crystal	symmetry	method	unit cell volume (Z = 2) [Å³]
LaOBiSe$_2$	P4/nmm, tetragonal	r²SCAN+rVV10	248.7